| Crystal | Space group | Functional | Volume [Å³/atom] |
|---|---|---|---|
| RbNaLiCuTe2 | P-4m2, #115 | HSE06+D3 | 24.7 |